Calculated properties

HSE06 hybrid DFT gives the In-Li pair (In_Hf–Li_i) in monoclinic hafnia in P2_1/c (remark: some electrons of In_Hf–Li_i(-2) may be the host's own) a metastable (-/2-) level relative to the valence band maximum of 5.43 eV and a metastable (-/2-) level's depth below the conduction band minimum of 0.25 eV.

r2SCAN meta-GGA predicts that Hf on Zr's site next to interstitial O in monoclinic ZrO2 in P21/c has a metastable (2+/+) level relative to the valence band maximum of 0.16 eV, a metastable (+/0) level relative to the valence band maximum of 0.34 eV, a metastable (0/-) level relative to the valence band maximum of 1.97 eV and a metastable (-/2-) level relative to the valence band maximum of 1.32 eV.